Compound & Space group & Theory & Remark & Result \\
\hline
BiNbTe4 & Imma & SevenNet-l3i5+D3(BJ) (machine-learned potential) & - & cell volume V 756.4 Å³; number of formula units Z 4 \\
BaSr3Ga2Nb2O12 & Ibam & DFT-r2SCAN & - & unit cell volume 999.2 Å³; number of formula units Z 4 \\
Ca3Sc3Si2TaO14 & No. 150 & DFT-PBEsol & - & conventional cell volume (23 atoms) 297.0 Å³ \\
Si3GeS8 & I-42m & r2SCAN+D3(BJ) & - & cell volume V (24 atoms) 507.3 Å³ \\
SrCaMgF6 & P-31c & DFT-r2SCAN & - & unit cell volume (Z = 2) 272.9 Å³; volume per atom 15.16 Å³ \\
NiK2Cl6 & No. 166 & r2SCAN+rVV10 & - & volume of the conventional unit cell (hexagonal axes, Z = 6) 1273 Å³ \\
Y2CF2 & No. 186 & DFT-r2SCAN & - & volume of the conventional unit cell 149.3 Å³; number of atoms in the cell 10 \\
Bi2CuRuO6 & No. 146 & DFT-PBEsol & not the ground state & cell volume (hexagonal axes) 392.3 Å³; number of atoms in the cell 30 \\
Fe64VSi63 & No. 221 & DFT-r2SCAN & - & volume of the unit cell (128 atoms) 1299 Å³ \\
Sc2GaN3 & No. 164 & MACE-MPA-0 (machine-learned potential) & - & volume of the conventional unit cell 65.16 Å³; number of atoms in the cell 6 \\
Ga2Ir2Ca & No. 127 & DFT-r2SCAN & - & unit cell volume (Z = 2) 161.8 Å³; volume per atom 16.18 Å³ \\
SrNa2SiS4 & No. 112 & PET-MAD-S 1.6 (machine-learned potential) & - & cell volume V 409.9 Å³; number of atoms in the cell 16 \\
V3MnO & P4/mmm & DFT-r2SCAN & - & unit cell volume 63.75 Å³; number of formula units Z 1; volume per atom 12.75 Å³ \\
Sr2ZnSeO6 & Fm-3m & DFT-HSE06 & - & cell volume V 462.1 Å³; number of atoms in the cell 40 \\
NiSc2Sb & No. 38 & r2SCAN+rVV10 & - & unit cell volume (8 atoms) 159.0 Å³; volume per atom 19.88 Å³ \\
ZnMgO2 & No. 123 & DFT (LDA) & - & volume of the conventional unit cell (4 atoms) 36.94 Å³ \\
Cs6BiSbSe6 & R3m & DFT-PBEsol & - & cell volume (hexagonal axes, 42 atoms) 1666 Å³ \\
ZnCdMgO3 & No. 156 & DFT-PBE & - & conventional cell volume 82.29 Å³; number of formula units Z 1 \\
CsCdBr3 & Cmcm & HSEsol & - & unit cell volume (20 atoms) 759.4 Å³; volume per atom 37.97 Å³ \\
La3WO9B & No. 173 & DFT-HSE06 & - & cell volume (28 atoms) 379.7 Å³ \\
Rb3As2Br9 & P-3m1 & r2SCAN+rVV10 & - & unit cell volume 451.4 Å³; number of atoms in the cell 14 \\
BiPbKCl6 & No. 163 & r2SCAN+rVV10 & - & unit cell volume 586.3 Å³; number of atoms in the cell 18; volume per atom 32.57 Å³ \\
WBe3B2 & P6/mmm & DFT-r2SCAN & - & unit-cell volume (Z = 1) 48.42 Å³ \\
ZnAuPd6 & No. 12 & DFT-r2SCAN & - & volume of the unit cell 240.6 Å³; number of atoms in the cell 16 \\